At the r2SCAN+rVV10 level, In2Te3 (space group Pmmn, orthorhombic) shows a magnetic moment of 0.00 μB/formula unit.

At the r²SCAN level, Y2NbN3 (space group Immm, orthorhombic) shows a net moment per formula unit of 0.00 μB.

According to r2SCAN+U, CsVF3 (space group P6_3/mmc, hexagonal) has a magnetic moment of 0.00 μB per formula unit.

At the r²SCAN level, Cr5CoIr6 (space group Immm, orthorhombic) shows a magnetic moment per formula unit of 0.00 μB.

According to r²SCAN, CsLiAlF5 (space group P-6m2, hexagonal) has a total magnetic moment of 0.00 μB per formula unit.

According to DFT-LDA, Fe4SnGe7 (space group Amm2, orthorhombic) (remark: another spin order may be lower) has a net moment of 5.06 μB per formula unit.

At the PBE+U level, Gd5Pd2Cd (space group I4/mcm) (remark: another spin order may be lower) shows a total spin moment of 38.42 μB per formula unit.

According to DFT-LDA, SrMn2As2 (space group P-3m1, trigonal) (remark: in its own antiferromagnetic order) has a net moment per formula unit of 0.00 μB.

According to r²SCAN, MnHf2TaN5 (space group Cm, monoclinic) has a magnetic moment of 0.00 μB/formula unit.

At the r2SCAN+rVV10 level, In4SbP3 (space group I-42m, tetragonal) shows a total spin moment of 0.00 μB per formula unit.

According to r²SCAN, Cs3MoO3 (space group C2/m, monoclinic) has a total magnetic moment of 0.00 μB/formula unit.

According to r2SCAN+U, gillespite-type SrCrSi4O10 (remark: the magnetic order is undecided) has a net moment of 0.00 μB per formula unit.

At the AM05 level, β-RbCrCl3 (remark: not the ground state) shows a total spin moment per formula unit of 4.0 μB.

At the r2SCAN+U+rVV10 level, NiMnI4 (space group R-3m, rhombohedral) shows a total spin moment of 3.0 μB per formula unit.

At the r2SCAN+SOC level, Mn5In (space group Cmmm, orthorhombic) (remark: doubtful; another spin order may be lower) shows a total magnetic moment of 3.11 μB/formula unit.

According to HSEsol, PbFCl-type SrIF has a net magnetic moment of 0.00 μB/formula unit.